When Zr2CoCuSn2 (P3m1) is calculated with HSE06, the calculated band gap is 0.00 eV.
When Y3Ni4P4 (Immm) is calculated with r2SCAN, the formation energy is -1.12 eV/atom.
When P on Si's site in MgGa2SiAs4 (I-42m) is calculated with r2SCAN with HSE06 band edges, the unpaired electrons (charge +1) is 0.00, the unpaired electrons (charge 0) is 1 and the unpaired electrons (charge -1) is 0.00.
We ran r2SCAN with HSE06 band edges on the point defect v_O in rhombohedral Lu6WO12 (No. 148) (site 18f at 0.03 0.22 0.4, in the growth that favours it most) (remark: further charges may be stable) and found that its formation energy with Fermi level at valence band top (charge +2) is -4.29 eV and its formation energy with Fermi level at valence band top (charge +1) is -1.06 eV.
We ran r2SCAN on the (100) surface of rutile SnO2 (P42/mnm) and found that its surface energy is 1.46 J/m2.
When tetragonal Pd8Ag (No. 139) is calculated with PET-OMat-S (machine-learned potential), the volume is 15.7 Å³/atom.
When monoclinic Cs3RbV2Br9 (No. 12) is calculated with HSE06, the sizes of the largest moments within atomic spheres (V) is 2.49 μB.
When O on Sb's site in Ga2SbP (I-42d) is calculated with r2SCAN with HSE06 band edges (remark: further charges may be stable), the emission width at 300 K (electron capture at charge +1) is 0.27 eV.
When trigonal CsAgMnCl6 (No. 149) is calculated with r2SCAN+U+rVV10, the mean Bader basin volume (Cs) is 39.0 Å³, the mean Bader basin volume (Ag) is 15.3 Å³, the mean Bader basin volume (Mn) is 10.4 Å³ and the mean Bader basin volume (Cl) is 31.4 Å³.
We ran r2SCAN+rVV10 on a Fm-3m BaS(100)/Pnma Cs2S(001) junction and found that its work of separation is 0.411 J/m², its shortest distance across is 3.18 Å and its interface dipole is 1.03 eV.
When tetragonal Sc2ZrCu (No. 123) is calculated with r2SCAN, the width of hyperbolic range is 0.00 eV and the mean interband ε2 from 800 to 2500 nm is 36.
When the v_O–Ba_Hf pair in monoclinic hafnium oxide is calculated with r2SCAN (remark: at or just beyond a band edge in HSE06), the transition level above valence band (-3/-4) is 5.06 eV.
We ran r2SCAN+U+rVV10 on nchwaningite (Mn2SiO3(OH)2·H2O) and found that its electron mass within layers is 0.43 m_e, its electron density of states mass is 0.44 m_e, its effective density of conduction states at 300 K is 7.3e+18 per cm³, its distance to the next conduction band of its spin is 1.04 eV, its hole mass is 43 m_e and its hole mass within layers is 31 m_e.
We ran r2SCAN+U+rVV10 and HSE06 on hexagonal Cs3W2Cl9 (No. 194) and found that its strongest infrared line is 301 cm-1, its strongest infrared line's intensity is 366 km/mol, its total infrared intensity is 1082 km/mol and its highest polar longitudinal frequency is 320 cm-1.
We ran HSE06 + spin-orbit coupling on CB electrons in trigonal potassium nickel(IV) periodate (No. 149) and found that its Seebeck coefficient at 600 K (doping 1e+18 per cm³) is -803 μV/K, its Seebeck coefficient at 600 K (doping 1e+19 per cm³) is -604 μV/K, its Seebeck coefficient at 600 K (doping 1e+20 per cm³) is -406 μV/K and its Seebeck coefficient at 600 K (doping 1e+21 per cm³) is -208 μV/K.
We ran HSE06 on orthorhombic BaLaScO4 (No. 62) and found that its calculated band gap is 4.77 eV.
When monoclinic Am2AlH7 (No. 15) is calculated with r2SCAN, the volume is 10.7 Å³/atom.
We ran r2SCAN+rVV10 on BaPtBi (P-6m2) and found that its net spin moment (with spin-orbit coupling) is 0.05 μB per formula unit.
When KGdS2 (R-3m) (at 300 K) is calculated with r2SCAN+rVV10, the cubic forces at classical thermal displacements percent of harmonic is 19, the four phonon percent of heat carrying phonons scattering is 7 and the tunnelling percent of conductivity is 1.
When the monoclinic Ru4Al13(40-1) surface (No. 12) (outermost layer 4 Al (out of Ru2Al9), subsurface 2 Al, Ru2Al5 (out of Ru2Al9) and Al and, on the other side, outermost layer 4 Al (out of Ru2Al9), subsurface 2 Al, Al, Ru2Al5 (out of Ru2Al9) and Al) is calculated with r2SCAN, the mean surface energy is 1.65 J/m² and the mean tensile surface stress averaged over directions is 1.5 N/m.
When amorphous Al59Sr29Hf12 oxide is calculated with r2SCAN+rVV10 (remark: a learned potential made the glass; this method failed its lab check; its conductivities tend to be low), the Allen-Feldman thermal conductivity at 300 K is 0.805 W/(m K) and the thermal diffusivity at 300 K is 0.366 mm²/s.
We ran r2SCAN on Li3Sr2C6O6N6F (P63/m) (at 300 K) and found that its lattice thermal conductivity is 2.1 W/(m K), its isotopically pure lattice thermal conductivity is 2.2 W/(m K), its lattice thermal conductivity in 100 nm grains is 1.8 W/(m K), its lattice thermal diffusivity is 0.90 mm²/s, its isochoric heat capacity is 2.33 MJ/(m³ K) and its heat capacity weighted anharmonic linewidth percent of frequency is 3.5.
When AgPdSbSe3 (P212121) is calculated with r2SCAN+rVV10, the distance to the next valence band is 0.00 eV.
We ran r2SCAN+U on Mn2AmCmO6 (Pmn21) and found that its field gradient Vzz (Mn) is -0.80 ×10²¹ V/m², its field gradient's asymmetry (Mn) is 0.47, its quadrupole coupling size (Mn) is 6.36 MHz and its highest NQR line (Mn) is 1.84 MHz.
When monoclinic Pd4Pt5Zn2 (No. 12) is calculated with r2SCAN, the states at Fermi level with spin-orbit coupling is 1.02 per eV per atom.
When tetragonal Sr2ZnSn2OS6 (No. 113) is calculated with BLYP, the formation energy is -1.26 eV/atom.
When rhombohedral Fr2RbVF6 (No. 166) is calculated with r2SCAN+U, the nearest neighbours (V–F) is 1.95 Å, the nearest neighbours (Rb–F) is 2.70 Å and the nearest neighbours (Fr–F) is 3.30 Å.
When glassy C:H (61 at.% C and 39 at.% H, density 1.654 g/cm³) is calculated with r2SCAN+rVV10 (remark: a learned potential made the glass; this method failed its lab check; its conductivities tend to be low), the Allen-Feldman thermal conductivity at 300 K is 0.931 W/(m K) and the thermal diffusivity at 300 K is 0.557 mm²/s.
We ran r2SCAN on KEu2F8 (C2/m) and found that its formation energy is -3.47 eV/atom.
When a P63/mmc Cr2AlC(0001)/Pbam Bi2Al4O9(010) junction is calculated with r2SCAN+rVV10, the shortest distance across is 1.79 Å and the interface dipole is 0.74 eV.
We ran r2SCAN+rVV10 on monoclinic Cs6AlSb3 (No. 11) and found that its field gradient Vzz (Al) is 4.40 ×10²¹ V/m², its field gradient's asymmetry (Al) is 0.13, its quadrupole coupling size (Al) is 15.6 MHz and its highest NQR line (Al) is 4.66 MHz.
We ran r2SCAN on YbNiGe2 (Immm) and found that its width of hyperbolic range is 0.00 eV and its mean interband ε2 from 800 to 2500 nm is 39.